Computed values

formula & symmetry & method & cell volume V [Å³] & number of formula units Z \\
\hline
GeSiS4 & I-4 & GGA-PBEsol & 270.2 & 2 \\